DFT results

formula	space group	theory	result
EuI3O9	P21/c	r²SCAN	volume of the conventional unit cell (52 atoms) 788.5 Å³
WB2	R-3m	BEEF-vdW	volume of the conventional unit cell (hexagonal axes) 166.4 Å³; number of atoms in the cell 18
MgIr	Pm-3m	GGA-PBE	volume of the conventional unit cell 30.32 Å³; number of atoms in the cell 2
PtMo2Si2	C2/m	r²SCAN	volume of the conventional unit cell (20 atoms) 291.2 Å³